DFT results

Calculations on Sb (space group Fm-3m) with LDA yield a cell volume V (4 atoms) of 105.4 Å³. Calculations on La4MgMo2O12 (space group P-1) with r2SCAN+U yield a conventional cell volume of 240.2 Å³ and a number of formula units Z of 1. With OFR2, we obtain for CeRh₃ (space group Pm3̄m) a unit cell volume of 64.48 Å³ and a number of atoms in the cell of 4. Calculations on Na₂LiRhH₆ (space group Fm3̄m) with vdW-DF3-opt1 yield a cell volume of 370.7 Å³, a number of formula units Z of 4 and a volume per atom of 9.268 Å³.